DFT results

Compound & Symmetry & Functional & Remark & Result \\
\hline
intermetallic IrIn & P6$_{3}$/mmc, #194 & PBE & - & volume of the unit cell (4 atoms) 83.40 Å³ \\
HfIrSi$_{2}$ (hafnium iridium silicide) & Pmn2$_{1}$, #31 & AM05 & - & unit-cell volume (Z = 2) 118.9 Å³; volume per atom 14.86 Å³ \\
α-SnO & P4/nmm & LDA & - & unit cell volume (Z = 2) 66.61 Å³ \\
Y6MgAl5 & Cmmm & r²SCAN & - & unit cell volume (24 atoms) 573.1 Å³ \\
titanium dioxide & Pnma, #62 & PET-OMAD-S (machine-learned potential) & - & unit cell volume 198.0 Å³; number of atoms in the cell 12; volume per atom 16.50 Å³ \\
Al$_{3}$Ga$_{4}$N$_{4}$As$_{3}$ & Imm2, #44 & MACE-MPA-0 (machine-learned potential) & doubtful: it relaxed to a cell whose proportions differ from the given one's by over 8% & cell volume V 439.8 Å³; number of formula units Z 2 \\
In$_{2}$B$_{2}$PSb$_{3}$ & P3m1, #156 & rMS-RPBEl & - & unit cell volume (Z = 1) 192.0 Å³ \\
AuAg & Imma & r²SCAN & - & unit cell volume (Z = 20) 696.6 Å³ \\
TaRuP & F-43m & LDA & - & cell volume (Z = 4) 190.4 Å³ \\
Ga$_{2}$SeS & Pm, #6 & rVV10 & - & cell volume 192.1 Å³; number of formula units Z 2 \\
orthorhombic thulium orthochromite & - & r²SCAN & - & cell volume (Z = 4) 212.4 Å³; volume per atom 10.62 Å³ \\
nickel monoaluminide & Pnma, #62 & PW91 & - & conventional cell volume (8 atoms) 98.71 Å³; volume per atom 12.34 Å³ \\